DFT results

With DFT (r2SCAN), we obtain for a NiPt₃RhW(110) slab (Cmcm, No. 63) (t_film = 8.1 Å) an electronic DOS in a window of about ±0.2 eV centered on the Fermi energy of 0.957 states/eV per atom, a DOS spin polarization near EF of -16.90 % and a largest on-site spin moment of 0.977 μ_B.